Calculated properties

At the r2SCAN+U level, MgCrF6 (space group R-3, No. 148) shows an isochoric heat capacity (50 K) of 23.2 J/(mol K), an isochoric heat capacity (100 K) of 68.0 J/(mol K), an isochoric heat capacity (200 K) of 129.6 J/(mol K), an isochoric heat capacity (298 K) of 159.2 J/(mol K), an isochoric heat capacity (600 K) of 187.2 J/(mol K) and an isochoric heat capacity (1000 K) of 195.2 J/(mol K). At the PBEsol+DMFT level, Cr2P (space group Pnma, No. 62) shows an electronic heat capacity coefficient γ of 27.069 mJ/(mol K²).